compound & symmetry & case & theory & relaxation volume of one Cu interstitial [Å^3] & net cell magnetic moment change ΔM for one added Cu atom [μ_B] \\
\hline
Hg$_2$BeTe$_3$ & #36 & Cu interstitial defect & r2SCAN+rVV10 & 18.0 & 0.00 \\